Simulation summary

1. ZrCoZnAl [No. 216]: r2SCAN interband imaginary permittivity ε″ at 3 eV 18, interband imaginary permittivity ε″ at 5 eV 11